Calculated properties

SiV2 (I4/mcm, no. 140) was studied in GGA-PBE, where its total magnetic moment equals 0.00 μB/formula unit.
Co2Ni2Pt5Ru (P2/m, no. 10) was studied in HSE (remark: another spin order may be lower), where its total magnetic moment equals 10.43 μB/formula unit.
Within r²SCAN, Mn2SeTe (Cm, no. 8) is found to have a total magnetic moment of 0.00 μB/formula unit.
Within r²SCAN, O7Si2Sr2Zn (P-421m, no. 113) is found to have a total magnetic moment of 0.00 μB/formula unit.
Within r²SCANh, NaS4SrTa (I-4, no. 82) is found to have a total magnetic moment of 0.00 μB/formula unit.
Co3NiSi4Ta2 (C222, no. 21) was studied in GGA-PBEsol, where its total magnetic moment equals 0.30 μB/formula unit.
Within r²SCAN+rVV10, As2CaP (P-1, no. 2) is found to have a total magnetic moment of 0.00 μB/formula unit.
CsCu2TcI8 (C2/m) was studied in r²SCAN+U+rVV10, where its total magnetic moment equals 0.00 μB/formula unit.